With GGA-PBEsol, we obtain for KBrCl2 (space group R-3m) an elastic constant C13 of 7.25 GPa, an elastic constant C33 of 26.79 GPa, an elastic constant C44 of 6.89 GPa, a Poisson's ratio (Hill average) of 0.366, a longitudinal speed of sound in a polycrystal of 2.584 km/s and a transverse speed of sound in a polycrystal of 1.187 km/s.